| Formula | Symmetry | Theory | Result |
|---|---|---|---|
| YPSe₃S | P-1 | r²SCAN+rVV10 | conventional cell volume (Z = 2) 319.4 Å³ |
| Sc₄Ir₂Pt | R-3m | r²SCAN+SOC | conventional cell volume (hexagonal axes, 21 atoms) 394.3 Å³ |
| GeSi₂N₄ | Cc | PBEsol | conventional cell volume (Z = 4) 284.2 Å³; volume per atom 10.15 Å³ |
| HfCoNiSi₂ | I-4m2 | MACE-MPA-0 (machine-learned potential) | conventional cell volume 135.6 Å³; number of formula units Z 2 |
| Pb₂SnHfO₆ | P4/mmm | SevenNet-l3i5 (machine-learned potential) | conventional cell volume (Z = 1) 141.7 Å³; volume per atom 14.17 Å³ |
| LuIrF₆ | R-3 | PBEsol | conventional cell volume (hexagonal axes) 374.9 Å³; number of atoms in the cell 24 |
| CdTiN₂ | I4₁/amd | r2SCAN | conventional cell volume (16 atoms) 183.4 Å³; volume per atom 11.46 Å³ |
| Rb₄SnS₄ | P-43m | PBEsol | conventional cell volume (9 atoms) 297.2 Å³; volume per atom 33.03 Å³ |
| In₂Ga₄ScAlS₁₂ | P1 | PBEsol | conventional cell volume (20 atoms) 405.8 Å³ |
| Cd₂Be₃S₃Se₂ | R3m | Hartree-Fock | conventional cell volume (hexagonal axes, Z = 3) 630.8 Å³ |
| Bi₂FeAlO₆ | P4/mmm | MACE-MPA-0 (machine-learned potential) | conventional cell volume 115.3 Å³; number of formula units Z 1; volume per atom 11.53 Å³ |
| MgRuSi₂O₆ | C2/m | PBEsol | conventional cell volume 209.3 Å³; number of atoms in the cell 20 |
| Li₄NBr | R-3m | HSE06 | conventional cell volume (hexagonal axes, Z = 3) 242.7 Å³ |
| CaHfO | F-43m | r2SCAN | conventional cell volume 829.4 Å³; number of atoms in the cell 48 |
| HfTa2CN2 | P-3m1 | PBEsol | conventional cell volume (Z = 1) 65.64 Å³; volume per atom 10.94 Å³ |
| Sn₂S₃Te | P3m1 | vdW-DF3-opt2 | conventional cell volume 149.7 Å³; number of formula units Z 1 |